{"formula": "Cu3 La2 O8 Y1", "sg": "P4/mmm", "xc": "r2SCAN", "cell volume (14 atoms) [Å³]": 162.5, "volume per atom [Å³]": 11.61}
{"formula": "Co2O3", "sg": "Ia-3", "xc": "r2SCAN", "cell volume [Å³]": 695.3, "number of atoms in the cell": 80}